Calculated properties

trigonal CuCoCrF$_{6}$ [P$\bar{3}$1c] by HSE06 -> computed least direct gap 2.44 eV
tetragonal Sr$_{2}$MnF$_{6}$ [P4$_{2}$/mnm] by HSE06 -> computed least direct gap 5.17 eV
trigonal ordered W$_{0.25}$Mo$_{0.75}$TeSe [P3m1] by HSE06 -> computed least direct gap 0.76 eV, computed band gap with spin-orbit coupling 0.62 eV, computed least direct gap with spin-orbit coupling 0.62 eV
Cs2PbZnCl6 [Fm-3m] by HSE06 -> computed least direct gap 4.38 eV, computed band gap with spin-orbit coupling 3.27 eV, computed least direct gap with spin-orbit coupling 4.08 eV